[DFT-r2SCAN] cubic Lu3PbC (lutetium lead carbide) (space group No. 221): volume of the conventional unit cell (Z = 1) = 108.2 Å³
[rev-vdW-DF2] hexagonal ZnSnS2 (zinc tin sulfide) (space group No. 187): volume of the conventional unit cell = 220.9 Å³, number of atoms in the cell = 8
[DFT (LDA)] KOH (space group P21/c): volume of the conventional unit cell (12 atoms) = 145.9 Å³
[PET-OMat-S (machine-learned potential)] Ru3Ge (space group Pm-3m): volume of the conventional unit cell (4 atoms) = 56.75 Å³